Computed values

## BaSrCoVO6 in F-43m
PET-OMat-S (machine-learned potential) results
unit cell volume (40 atoms): 476.6 Å³

## Y<sub>2</sub>GaSe in Cmcm, No. 63
r²SCAN results
unit cell volume (16 atoms): 381.8 Å³
volume per atom: 23.86 Å³

## Cu<sub>4</sub>ZnHgSn<sub>2</sub>Se<sub>4</sub>Te<sub>4</sub> in Amm2, No. 38
MACE-MPA-0 (machine-learned potential) results
unit cell volume (32 atoms): 883.7 Å³

## KCo3F10 in Pma2
PBE+U results
unit cell volume (28 atoms): 351.7 Å³

## wurtzite GaN in P63mc
SCAN results
unit cell volume: 46.79 Å³
number of formula units Z: 2

## Ca10CuAg in I4/mmm
PBEsol results
unit cell volume (Z = 2): 819.0 Å³

## PbHgSeTe in R3m, No. 160
PBEsol results
unit cell volume (hexagonal axes): 445.4 Å³
number of formula units Z: 3

## Sn<sub>3</sub>P<sub>2</sub> in Pn-3m, No. 224
MACE-MPA-0 (machine-learned potential) results
unit cell volume: 283.0 Å³
number of atoms in the cell: 10

## Na<sub>2</sub>KAt<sub>3</sub> in P-3m1, No. 164
PBEsol results
unit cell volume (Z = 1): 233.9 Å³

## MnNb<sub>35</sub>N<sub>18</sub> in Cm, No. 8
PBEsol results
unit cell volume (108 atoms): 1416 Å³

## MgBe<sub>4</sub>Au<sub>3</sub> in R3, No. 146
r²SCAN results
unit cell volume (hexagonal axes, 24 atoms): 313.5 Å³

## MgAg<sub>3</sub>ZnGa in P2<sub>1</sub>/m, No. 11
r²SCAN results
unit cell volume (12 atoms): 204.0 Å³
volume per atom: 17.00 Å³